Computed values

r2SCAN gives TaPb2TlO6 (No. 12) a formation energy per atom of -1.78 eV/atom.